DFT results

Crystal  Space group  Functional  Result
BaPdCr2O8  P-3  r2SCAN  unit-cell volume (12 atoms) 178.6 Å³; volume per atom 14.88 Å³
K2HgCl2F2  I4/mmm, tetragonal  rev-vdW-DF2  unit-cell volume 329.3 Å³; number of atoms in the cell 14
tetragonal silicon(IV) sulfide  I-42d, tetragonal  r2SCAN  unit-cell volume (12 atoms) 268.3 Å³
Ga5P4Sb  Cm, monoclinic  PBEsol  unit-cell volume (20 atoms) 431.3 Å³
Hf2CSe  R3m  HSE06  unit-cell volume (hexagonal axes, 12 atoms) 189.0 Å³
TiTaC2  P4/mmm, tetragonal  MACE-MPA-0 (machine-learned potential)  unit-cell volume 42.69 Å³; number of atoms in the cell 4
GaAlO3  R3, rhombohedral  MACE-MPA-0 (machine-learned potential)  unit-cell volume (hexagonal axes, Z = 6) 295.6 Å³; volume per atom 9.855 Å³
TaNi2Al  Fm-3m, cubic  MACE-MPA-0 (machine-learned potential)  unit-cell volume (16 atoms) 213.0 Å³; volume per atom 13.31 Å³
IrCu5  R-3m, rhombohedral  PBEsol  unit-cell volume (hexagonal axes, 18 atoms) 232.9 Å³
tungsten diarsenide  Cmc2_1, orthorhombic  PET-OMat-S (machine-learned potential)  unit-cell volume (Z = 4) 209.1 Å³; volume per atom 17.42 Å³
Ga5PAs2Sb2  R3m, rhombohedral  PBEsol  unit-cell volume (hexagonal axes) 733.6 Å³; number of atoms in the cell 30
Zr4SnN2S  P-6m2  r2SCAN  unit-cell volume (8 atoms) 129.6 Å³
calcium ferrite-type strontium indium oxide  -  HSE06  unit-cell volume 370.4 Å³; number of formula units Z 4
BaCaHgAs2  Cmc2_1, orthorhombic  HSE06  unit-cell volume (20 atoms) 567.4 Å³
ZrB3  P-3m1  r2SCAN  unit-cell volume (Z = 10) 382.0 Å³
InB3AsSb3  Amm2, orthorhombic  MACE-MPA-0 (machine-learned potential)  unit-cell volume (Z = 2) 332.8 Å³
Nb2Ni3RhAl6  I4mm, tetragonal  PET-MAD-S 1.6 (machine-learned potential)  unit-cell volume 327.8 Å³; number of atoms in the cell 24; volume per atom 13.66 Å³
NiSn2  Fm-3m  r2SCAN  unit-cell volume (Z = 4) 240.6 Å³
CeNiAl  P-62m, hexagonal  SG4  unit-cell volume (Z = 3) 159.9 Å³
Zr4RuRh  P4/mmm, tetragonal  PBEsol  unit-cell volume (6 atoms) 111.3 Å³
CuTi27N21  Cm, monoclinic  r2SCAN  unit-cell volume 1039 Å³; number of atoms in the cell 98; volume per atom 10.60 Å³
BaSrSO  I-4m2  r2SCAN  unit-cell volume (Z = 4) 403.1 Å³
Pt3Ni4Ge4  P3m1  r2SCAN  unit-cell volume 155.9 Å³; number of formula units Z 1
K2Cu3(SeO3)4  P-1  r²SCAN+U  unit-cell volume 308.5 Å³; number of formula units Z 1; volume per atom 14.69 Å³